Computed values

| crystal | space group | functional | result |
|---|---|---|---|
| RbCoZrSe3 | P21/m | r2SCAN+rVV10 | b-axis hole effective mass 1.6 m_e; hole effective mass at 2° from [101] 7.8 m_e |
| triclinic MgV6O5F19 | P1, no. 1 | r2SCAN+U+rVV10 | hole effective mass at 3° from the b axis 4.6 m_e; hole effective mass at 3 degrees from the crystallographic a direction 23 m_e |